compound; symmetry; method; result
Ca5Ge4; C2/m, #12; r²SCAN; average interband dielectric loss factor ε″ over the 800–2500 nm band 8.3
AuAgS2; P21/c, #14; HSE06; "computed min. direct gap 1.39 eV; computed E_g (with SOC) 0.89 eV; computed spin-orbit-corrected direct band-gap energy 1.42 eV"